Q: What does r2SCAN+rVV10 give for monoclinic Sn6TeSe2S3 (space group C2/m, #12)?
A: The formation energy is -0.4 eV/atom.

Q: What does r2SCAN+rVV10 give for monoclinic C11H16O6 (space group P21, #4)?
A: The mean electron effective mass is 3.10 m_e.

Q: What does an optimally tuned hybrid with spin-orbit coupling give for cubic CuBC4N4 (space group P-43m, #215)?
A: The calculated band gap is 5.8 eV.

Q: What does DFT-r2SCAN give for monoclinic Ga2AgBa2 (space group C2/m, #12)?
A: The interband ε2 (0.5 eV) is 41, the interband ε2 (0.75 eV) is 42, the interband ε2 (1 eV) is 31, the interband ε2 (1.25 eV) is 22, the interband ε2 (1.5 eV) is 20 and the interband ε2 (2 eV) is 13.

Q: What does DFT-r2SCAN give for monoclinic Co2Mg3La8 (space group C2/m, #12)?
A: The net magnetic moment is 0.0 μB/atom.

Task: estimate the r2SCAN with HSE06 band edges result for Cl_O in benitoite-type MgKP3O9 (crystallographic site 12l, atomic coordinates 0.07, 0.41, 0.12).
Answer: transition level above valence band (+1/-1) 4.08 eV and transition level below conduction band (+1/-1) 2.93 eV

Q: What does DFT-r2SCAN give for tetragonal Zn2YLaAs2O2 (space group P4mm, #99) (temperature: 600 K)?
A: The frequency below which heat is carried in 100 nm grains (50%) is 73 cm-1 and the frequency below which heat is carried in 100 nm grains (90%) is 393 cm-1.

Task: estimate the r2SCAN shifted to the HSE06 gap result for hexagonal Ca3CoC3N3 (space group P63/m, #176).
Answer: refractive index at 589 nm (across c) 3.61 and refractive index at 589 nm (along c) 2.49

Task: estimate the DFT-r2SCAN result for the (10-10) face of hexagonal Al2CaO4 (space group P6322, #182).
Answer: surface ionization energy 5.5 eV

Q: What does r2SCAN+rVV10 give for triclinic C28H30MnN4O8 (space group P-1, #2)?
A: The other spins edge below the valence band top is 2.05 eV and the other spins edge above the conduction band bottom is 0.03 eV.

Q: What does DFT-r2SCAN give for tetragonal GaCoRh2 (space group P4/mmm, #123)?
A: The resistivity times mean free path along worst axis is 13.5 ×10⁻¹⁶ Ω m² and the spin polarisation of current is 13 %.

Q: What does r2SCAN with HSE06 band edges give for Pd vacancy in CaPdP2O7 (space group Imma) (in the growth that favours it most) (remark: further charges may be stable)?
A: The formation energy with Fermi level in mid gap is 0.96 eV.